Calculated properties

When Ba4N2FBr (C2/m) is calculated with HSE, the volume of the unit cell (16 atoms) is 415.6 Å³.
We ran r²SCAN on PtAu2MoO6 (C2) and found that its volume of the unit cell (Z = 8) is 1217 Å³.
When CoAgAs4 (P21/c) is calculated with GGA-PBE, the volume of the unit cell (Z = 2) is 216.9 Å³ and the volume per atom is 18.07 Å³.
When NaLiSe (P4/nmm) is calculated with HSE, the volume of the unit cell (6 atoms) is 119.9 Å³.
When 2H-SnS2 (P-3m1) is calculated with DFT-LDA, the volume of the unit cell (3 atoms) is 64.24 Å³ and the volume per atom is 21.41 Å³.
When CsSnSe3 (P-1) is calculated with r²SCAN+rVV10, the volume of the unit cell (Z = 2) is 324.2 Å³.
When K2Se2O7 (C2/c) is calculated with HSE, the volume of the unit cell is 758.1 Å³ and the number of atoms in the cell is 44.
When RbNa2CoV2O8 (P-3m1) is calculated with r²SCAN+rVV10, the volume of the unit cell (Z = 1) is 176.8 Å³.
We ran r²SCAN+D3(BJ) on VSn3Se8 (P-3m1) and found that its volume of the unit cell is 294.8 Å³ and its number of atoms in the cell is 12.
When CoSc2IrO8 (Cmmm) is calculated with r²SCAN+U, the volume of the unit cell (Z = 2) is 271.4 Å³ and the volume per atom is 11.31 Å³.
We ran r²SCAN on Zr4CAs (Cmc21) and found that its volume of the unit cell is 451.9 Å³ and its number of formula units Z is 4.
When KNaO (F-43m) is calculated with PET-OMAD-S (machine-learned potential), the volume of the unit cell (Z = 4) is 216.0 Å³.
When Pb2SnF6 (Fmm2) is calculated with r²SCAN, the volume of the unit cell is 627.5 Å³, the number of formula units Z is 4 and the volume per atom is 17.43 Å³.
We ran GGA-PBEsol on HfZrRuN3 (P3m1) and found that its volume of the unit cell is 64.69 Å³ and its number of formula units Z is 1.
We ran r²SCAN+rVV10 on rubidium hexaiodopalladate (I4/mmm) and found that its volume of the unit cell (Z = 2) is 695.9 Å³.
When CsHg5Cl11 (C2/m) is calculated with r²SCAN+rVV10, the volume of the unit cell is 941.8 Å³, the number of formula units Z is 2 and the volume per atom is 27.70 Å³.